* LaNiPN (P4/nmm), (100) surface, ending in LaNiPN over LaNiPN: DFT (r2SCAN) mean in-plane tensile surface stress 0.9 N/m
* PbZn8Be8Ge15N32 (P-4): B3LYP V/N 10.7 Å3/atom
* Ca2Mn2Si4O11(OH)4·2H2O (C2, #5): r²SCAN+U and HSE06 second-order elastic constant C46 0.0 GPa
* Mn3Al9Si (P63/mmc), Si 2p core level, reference: silicon, in space group 227: DFT (r2SCAN) electron binding energy with the Fermi level taken as zero 99.28 eV, XPS binding energy shift 0.49 eV, initial-state CLS 0.65 eV, screening contribution to the core-level shift -0.17 eV
* Ni1 Rh3 Zn4 (P4/mmm, #123): DFT (r2SCAN) 3d-projected electron count per Ni site in the occupied bands 9.1, nickel 3d band centre (filled states only, Fermi level at zero) -1.50 eV, 4d-projected electron count per Rh site in the occupied bands 8.7, rhodium 4d band centre (filled states only, Fermi level at zero) -2.00 eV, 3d-projected electron count per Zn site in the occupied bands 10, zinc 3d band centre (filled states only, Fermi level at zero) -6.86 eV
* Ga1 Ru1 Ti1 (I4mm, #107): DFT (r2SCAN) free-carrier plasma frequency 2.44 eV, r.m.s. Fermi speed 3.16 ×10⁵ m/s, electrical resistivity times electron MFP 28.0 ×10⁻¹⁶ Ω m², lowest free-carrier plasma energy 2.39 eV, Drude plasma energy (maximum over directions) 2.55 eV, ρ0λ along the best axis 26.5 ×10⁻¹⁶ Ω m²
* Pm2 Rb3 Te6 Tm1 (C2/m, #12): r²SCAN+rVV10 energy offset between the first and second valence bands 0.00 eV
* Au4 Sc1 (I4/m, #87): DFT (r2SCAN) Tc using a Morel–Anderson pseudopotential μ* of 0.10 0.00 K, Tc using a Morel–Anderson pseudopotential μ* of 0.16 0.00 K